Compound, Symmetry, Functional, Remark, Energy relative to the composition-weighted average of NaI and NaH in their Fm-3m forms [meV atom⁻¹]
H1 I1 Na2, "P4/mmm, no. 123", DFT-PBEsol, doubtful: the cell and its end members may not have kept one structure, 194.6